Simulation summary

Crystal, Space group, Functional, Valence-band separation E_v1 − E_v2 [eV]
2H-CuScO2, P63/mmc, r2SCAN meta-GGA, 0.00
RbLi2Ga2B3O9, No. 13, r2SCAN meta-GGA, 0.00
Cs4RbCl5, Immm, r²SCAN+rVV10, 0.00
N2SeS2O2, No. 15, r²SCAN+rVV10, 0.92
(C4H4N2)(C6H2O4Cl2), No. 2, r²SCAN+rVV10, 0.58
K6HBr5, C2/m, r²SCAN+rVV10, 1.30
Cd2Tl3F7, No. 139, r2SCAN meta-GGA, 0.02
ScCs3Sb2, No. 72, r²SCAN+rVV10, 0.36
Bi2CaO4, No. 43, r2SCAN meta-GGA, 1.36
C14H17N3O2, No. 2, r²SCAN+rVV10, 0.09
AgRb3F4, No. 31, r2SCAN meta-GGA, 0.00
RbK3Zn2Sn2, Pm, r2SCAN meta-GGA, 0.58